Calculated properties

r2SCAN+rVV10 predicts that iron palladium antimonide (FePdSb6) (Pn-3) has a unit-cell volume of 779.2 Å³ and a number of atoms in the cell of 32. EAM (force field) gives Ti2TaMo3 intermetallic (P3m1) a volume of the conventional unit cell (6 atoms) of 100.1 Å³. r2SCAN+rVV10 predicts that cubic spinel CoFe2O4 has a unit-cell volume of 584.1 Å³ and a number of formula units Z of 8. DFT-PBEsol gives ordered Cd0.2Zn0.8Se (I4/mmm) a cell volume V (20 atoms) of 385.0 Å³. optB88-vdW gives copper tin oxide (CuSn3O4) (P4mm) a conventional cell volume (8 atoms) of 143.1 Å³ and a volume per atom of 17.89 Å³. DFT (r2SCAN) predicts that Zr2N2S (P-3m1) has a volume of the unit cell of 72.98 Å³, a number of atoms in the cell of 5 and a volume per atom of 14.60 Å³. PBE+D3(BJ) gives NbSSe (P-6m2) a unit cell volume of 231.7 Å³, a number of formula units Z of 4 and a volume per atom of 19.31 Å³. MACE-MPA-0 (machine-learned potential) gives GeSi7C7Sn (P3m1) a conventional cell volume (Z = 1) of 195.4 Å³. r2SCAN+U gives FeOF (P21/c) a unit-cell volume of 131.6 Å³ and a number of formula units Z of 4. DFT-PBE predicts that yttrium iron silicide (Y3Fe13Si2) (P6/mmm) has a cell volume V (18 atoms) of 257.8 Å³. MACE-MPA-0 (machine-learned potential) gives NbTa (P4/mmm) a conventional cell volume of 37.13 Å³ and a number of atoms in the cell of 2. r2SCAN+rVV10 predicts that platinum carbide (PtC) (P-1) has a unit-cell volume of 958.4 Å³ and a number of formula units Z of 40. DFT (r2SCAN) gives Cd7STe6 (R3m) a cell volume (hexagonal axes) of 1418 Å³ and a number of atoms in the cell of 42. DFT-PBE predicts that scandium cobalt germanide (ScCo6Ge6) (P6/mmm) has a cell volume V of 171.8 Å³, a number of formula units Z of 1 and a volume per atom of 13.21 Å³. DFT-PBEsol gives aluminum titanium oxide (Al2Ti2O7) (C2/c) a unit cell volume (Z = 4) of 518.8 Å³. rev-vdW-DF2 gives PtSe2I6 (P-1) a volume of the conventional unit cell of 330.9 Å³ and a number of atoms in the cell of 9.